Calculated properties

We ran r²SCAN on TiAgF5 in No. 5 and found that its formation energy per atom is -2.9 eV/atom.

When NbWSi4 in No. 123 is calculated with PET-OMAD-S (machine-learned potential), the formation energy per atom is -0.5 eV/atom.